First-principles data

Calculations on the Sc_{Mg}–B_{Mg} complex in rocksalt magnesium monoxide with DFT-HSE06 (remark: B_Mg–Sc_Mg(-2) has rearranged away from the named sites; shallow levels aren't counted) yield a lowest stable charge of -2 e. With DFT-HSE06, we obtain for Si on Hf's site next to Ti on Hf's site in HfO2 (space group Pca21) (remark: Si_Hf–Ti_Hf(-4) may not be converged; shallow levels aren't counted) a lowest stable charge of -4 e.